{"compound": "Ta2O5 glass", "system": "substitutional carbon impurity at the tantalum site, mean over sites", "method": "HSE06", "remark": "this method failed its lab check; a learned potential made the glass", "(-/3-) charge transition level above the VBM [eV]": 4.47, "(-/3-) charge transition level below the CBM [eV]": 0.42}
{"compound": "In(SeO3)(OH)", "space_group": "P-1", "system": "Mg on In's site, site 2i at 0.31 0.69 0.49", "method": "DD-RSH-CAM", "(2+/+) charge transition level above the VBM [eV]": 1.25, "(2+/+) charge transition level below the CBM [eV]": 5.63, "(+/-) charge transition level above the VBM [eV]": 2.08, "(+/-) charge transition level below the CBM [eV]": 4.81}